Computed values

According to PBE+D3, AlTa4C3 (P63/mmc, #194) has an energy of formation of -0.6 eV per atom.
According to r²SCAN+rVV10, ZnNb4S8 (F-43m) has a density of 4.62 g/cm³, an energy above competing phases of 38 meV/atom and a cohesive energy of 5.32 eV/atom.
According to HSE06+SOC, positive charge carriers (holes) in AlLiB14 (Imma, #74) has a highest power factor over relaxation time (300 K) of 14 ×10¹⁰ W/(m K² s), a highest power factor over relaxation time (600 K) of 34 ×10¹⁰ W/(m K² s) and a highest power factor over relaxation time (900 K) of 50 ×10¹⁰ W/(m K² s).
According to r²SCAN+SOC, positive charge carriers (holes) in Bi2ErO4Br (P4/mmm, #123) has a Seebeck coefficient at 300 K (doping 1e+18 per cm³) of 578 μV/K, a Seebeck coefficient at 300 K (doping 1e+19 per cm³) of 381 μV/K, a Seebeck coefficient at 300 K (doping 1e+20 per cm³) of 195 μV/K and a Seebeck coefficient at 300 K (doping 1e+21 per cm³) of 77 μV/K.
At the r²SCAN level, SrPtWO6 (P312) (at 300 K) shows a lattice thermal conductivity (a) of 5.8 W/(m K), a lattice thermal conductivity (b) of 5.8 W/(m K) and a lattice thermal conductivity (c) of 2.8 W/(m K).
According to r²SCAN, a (510)-oriented W3Ta2Si10 surface (C2/m, #12) has a work function of 4.4 eV.
At the r²SCAN level, TlKH2Cl4 (I422, #97) shows a nearest neighbours (H–Cl) of 1.56 Å, a nearest neighbours (K–Cl) of 3.29 Å and a nearest neighbours (Tl–Cl) of 3.29 Å.
At the r²SCAN+U level, AlNiTlF6 (P312, #149) shows a sizes of spin moments (with spin-orbit coupling, Ni) of 1.75 μB and a net spin moment (with spin-orbit coupling) of 2.00 μB per formula unit.